DFT results

r2SCAN + spin-orbit coupling predicts that electrons in O3PtSr2 (space group Immm) (remark: The undoped crystal's own electrons and holes change the coefficient by 10 μV/K or more up to 10¹⁸ per cm³ at 600 K and up to 10¹⁹ at 900 K, and the second set's often at heavier doping and lower temperature too. Those values hang on the gap, and on giving electrons and holes the same relaxation time. r2SCAN usually makes a gap too narrow. HSE06 gives these bands a gap of 1.98 eV) has a S (600 K, doping 1e+18 cm⁻³) of -471 μV K⁻¹, a S (600 K, doping 1e+19 cm⁻³) of -476 μV K⁻¹, a S (600 K, doping 1e+20 cm⁻³) of -284 μV K⁻¹ and a S (600 K, doping 1e+21 cm⁻³) of -90 μV K⁻¹.

OFR2 gives SbTe5 (space group P2/m) a D(E) averaged from about 0.2 eV below to about 0.2 eV above E_F of 0.452 states/eV per atom.

r2SCAN predicts that the (11-20) facet of B2Ru3Yb (space group P6/mmm) (terminated by half a layer of Ru over YbRuB2) has a magnetic moment within the atomic spheres of the uppermost Yb atoms of 0.41 μB.

r2SCAN+rVV10 predicts that SeSnTe (space group Pnma) has a reflectivity (450 nm) of 45 %, a reflectivity (550 nm) of 42 %, a reflectivity (633 nm) of 45 % and a reflectivity (650 nm) of 45 %.

PBEsol gives Pb replacing Cu in AgCuGaInSe4 (space group I-4) (1 of 4 replaced) a calculated energy of the lowest unoccupied state relative to the highest occupied state of 0.000 eV.

r2SCAN predicts that Hg2Mg (space group I4/mmm) has a bulk modulus of 50 GPa.

PBEsol predicts that L12 Al3Y has a ρ(300 K) of 8.1 uOhm cm.

r2SCAN predicts that Ga3Zr (space group I4/mmm) has a mean Bader effective charge Q_B of Zr of 1.28 e and a mean Bader effective charge Q_B of Ga of -0.43 e.

r2SCAN+rVV10 predicts that antiperovskite Na3OCl (110)/cubic HfO2 (110) has a work of separation W_sep of 1.86 J/m^2, a d_min (film–substrate) of 2.07 Å and an interface dipole barrier of -3.92 eV.

r2SCAN gives Ba3Cl4F4Sr (space group P4mm) a shortest Sr–F bond length of 2.53 Å, a shortest Ba–F bond length of 2.64 Å, a shortest Sr–Cl bond length of 3.08 Å and a shortest Ba–Cl bond length of 3.17 Å.

r2SCAN+rVV10 with HSE06 band edges gives P212121 BaSiO3(001) on F-43m GaP(100) a valence-band offset (BaSiO3 minus GaP) of -3.22 eV and a conduction-band offset (BaSiO3 minus GaP) of 1.03 eV.

HSE06 gives PdS4Sn (space group C2/m) a calculated E_g^dir of 1.68 eV, a calculated E_g^SOC of 1.13 eV and a calculated min. direct gap (incl. SOC) of 1.68 eV.

r2SCAN predicts that alpha-manganese bismuthide has a λ_dip (reflectance) of 600 nm and a reflectivity at the bottom of the spectral dip of 47 %.

r2SCAN predicts that Na5OsO6 (space group C2/m) has a shear modulus μ of 46.1 GPa, a Young's modulus E of 112 GPa, a Poisson's ratio σ of 0.22, a mass density of 4.70 g/cm^3, a modulus of hydrostatic compression of 65.6 GPa and a universal anisotropic index of 0.16.

r2SCAN with HSE06 band edges predicts that InGaP2 (110) contacted by Ti3SiC2 (remark: this method failed a lab check: a barrier's change between two contacts on one III–V crystal; this method failed a lab check: a barrier's change between two nitrides or other such compounds on Si or Ge) has a Φ_Bn of 0.839 eV and a Φ_Bp of 0.895 eV.

r2SCAN gives ScZn8 (space group I4/mmm) an intraband plasma frequency of 5.62 eV, a Fermi-surface rms average of v_F of 7.49 ×10⁵ m/s, a figure of merit ρ_0λ of 13.4 ×10⁻¹⁶ Ω m², a smallest principal plasma frequency of 4.97 eV, a ħω_p (max) of 6.75 eV and a resistivity scaling figure of merit ρλ for the best axis of 10.1 ×10⁻¹⁶ Ω m².

r2SCAN predicts that GeSi2Sr2 (space group C2/m) has a mean ε2 over 800–2500 nm (interband only, no Drude term) of 19.

r2SCAN gives In2O2Sc (space group R-3m) a total density of states (TDOS) at E_F of 0.15 per eV per atom.

r2SCAN+rVV10 predicts that Ba3InO (space group Pm-3m) has an optical dielectric constant (real part, 633 nm) of 1.2 and an imaginary part of the dielectric constant at a wavelength of 633 nm of 9.0.

r2SCAN gives a neutral vacancy on the Y sublattice in Y2WO6 (yttrium oxytungstate) (space group P2_12_12_1) (4a position, fractional coordinates 0.09, 0.1, 0.83, yttrium-rich environment) a defect formation energy (no ionic relaxation) of 16.00 eV and a change in total magnetic moment of 1 μB.

r2SCAN+rVV10 gives hexagonal Mg (0001)/rutile RuO2 (110), coincidence cell 2 a work of separation W_sep of 3.17 J/m^2, a d_min (film–substrate) of 1.88 Å and a ΔΦ (Mg relative to RuO2) of -1.61 eV.

r2SCAN with HSE06 band edges predicts that a vacancy on the O sublattice in olivine-type dicalcium germanate (8d (0.16, 0.54, 0.28), at the defect's most favourable chemical potentials) (remark: further charges may be stable) has a formation energy at the VBM for charge state +2 of -4.14 eV, a formation energy at the VBM for charge state +1 of -1.46 eV and a formation energy at the VBM for charge state 0 of 0.99 eV.

r2SCAN+U predicts that IrMg2MnO6 (space group R3) has a mass density of 6.44 g/cm^3.

r2SCAN gives Li2N5Ti2V (space group P-3m1) a mass density of 4.03 g/cm^3, an E_compound − E_competing phases of 115 meV/atom, an energy of cohesion of 5.37 eV/atom and a total density of states (TDOS) at E_F of 0.01 per eV per atom.

r2SCAN gives Au2Pd4Pt3 (space group C2/m) a resistivity–mean free path product along the worst axis of 12.9 ×10⁻¹⁶ Ω m² and a charge-current spin polarization P_j of 17 %.

r2SCAN+rVV10 gives MoO2Br2 (molybdenum dioxydibromide) (space group Cc) a pressure derivative of the band gap of -119 meV/GPa, a calculated volume deformation potential of the band gap a_V of 2.90 eV, a calculated V(∂E_g^dir/∂V) of 2.94 eV and a modulus of hydrostatic compression of 24.3 GPa.

r2SCAN gives La7Y2 (space group P-31m) a μ_0M of 0.087 T and a spin polarization at E_F of 9 %.

r2SCAN gives Au5Ga4Ni (space group C2/m) a cell volume per atom of 17.4 Å³ per atom.

r2SCAN + spin-orbit coupling gives Pt3Si (space group Pnma) (remark: The undoped crystal's own electrons and holes change the coefficient by 10 μV/K or more up to 10²¹ per cm³ at 300 K, up to 10²¹ at 600 K and up to 10²¹ at 900 K, and the second set's often at heavier doping and lower temperature too. Those values hang on the overlap, and on giving electrons and holes the same relaxation time) a c-axis Seebeck coefficient α_c (undoped, T = 300 K) of 2 μV K⁻¹, a c-axis Seebeck coefficient α_c (undoped, T = 600 K) of 3 μV K⁻¹ and a c-axis Seebeck coefficient α_c (undoped, T = 900 K) of 4 μV K⁻¹.

r2SCAN gives the (201) facet of AcRhSr (space group Pnma) an electron work function of 2.45 eV.

r2SCAN gives a random alloy of AgAl(S0.104Se0.896)2 (space group I-42d) an avg. NN spacing (Ag–S) of 2.56 Å, an avg. NN spacing (Ag–Se) of 2.67 Å, an avg. NN spacing (Al–S) of 2.28 Å and an avg. NN spacing (Al–Se) of 2.39 Å.

r2SCAN gives calcite CaCO3 (space group R-3c) a highest infrared-active longitudinal optical mode frequency of 1560 1/cm.